| Formula | Space group | System | Method | Remark | Formation enthalpy [eV per atom] |
|---|---|---|---|---|---|
| Ti4ZnInO2 | P-6m2 | - | r2SCAN | - | -1.42 |
| GaAlB2P4 | Amm2 | - | r2SCAN | - | -0.31 |
| SrCaNp2O8 | C2/m | - | r2SCAN+U | - | -3.16 |
| NaHF | C2/m, no. 12 | - | PBEsol | - | -1.76 |
| CuIrHf | Cmcm, no. 63 | - | PBEsol | - | -0.60 |
| SnZrRu2 | Fm-3m, no. 225 | - | r2SCAN | - | -0.66 |
| Cd5S2Se3 | R3m, no. 160 | - | r2SCAN+SOC | - | -0.78 |
| Zn2CdSeTe2 | C222, no. 21 | - | r2SCAN+SOC | doubtful: it includes the strain energy of another functional's geometry | -0.47 |
| Cu4MgAs2 | P42/mnm, no. 136 | - | r2SCAN | - | -0.14 |
| Ga2Te2S | Cc | - | r2SCAN+rVV10 | - | -0.50 |
| In2Zn2S5 | P63mc, no. 186 | - | r2SCAN+rVV10 | - | -0.78 |
| monoclinic VAg3O4 | - | - | r2SCAN | - | -1.24 |
| Ba7SrCaSi12O15C6N20 | P1, no. 1 | - | PBE0 | - | -1.78 |
| chalcopyrite AgInS2 | I-42d | - | r2SCAN | - | -0.58 |
| C4H6BF4LiO2 | P212121 | - | r2SCAN+rVV10 | - | -1.35 |
| RuW2Ta3 | P3m1, no. 156 | - | HSE06 | doubtful: it includes the strain energy of another functional's geometry | -0.16 |
| Ag2BaTe2 | P-3m1, no. 164 | - | WC | - | -0.68 |
| CuNi2Sc2 | P4/mbm, no. 127 | - | r2SCAN | - | -0.34 |
| CrCuSrF6 | P-1, no. 2 | - | r2SCAN+U | - | -2.99 |
| Ga5NPAs3 | Cm, no. 8 | - | PBEsol | - | -0.27 |
| Mg0.357Zn0.643V2O6 | C2/m, no. 12 | random mixed crystal | r2SCAN | - | -2.45 |
| Cu2Zn5Ga12 | C2/m | - | r2SCAN | - | 0.08 |
| Ga4CuTm4Ca8Se20 | P1, no. 1 | NM calculation | r2SCAN+rVV10 | - | -1.71 |
| SrMo0.25Ru0.75O3 | Pm-3m, no. 221 | random mixed crystal | r2SCAN+U | - | -2.26 |
| MgTi2Au | P4/mmm | - | r2SCAN | - | -0.29 |
| MnNb8 | I4/mmm, no. 139 | - | SevenNet-0 (machine-learned potential) | - | 0.02 |
| Hf2Mo2C3 | I4/mmm | - | r2SCAN | - | -0.56 |
| HoRhSn | P-62m | - | r2SCAN | - | -0.98 |
| Al3Ni2Ti | P4/mmm, no. 123 | - | LDA | doubtful: it includes the strain energy of another functional's geometry | -0.62 |
| Sc2Ac2Si2C | I4/mmm, no. 139 | - | r2SCAN | - | -0.77 |
| MnY5Si3 | Pbcm, no. 57 | - | r2SCAN | - | -0.53 |
| BeCa2GeSiO7 | P21, no. 4 | - | r2SCAN+rVV10 | - | -2.97 |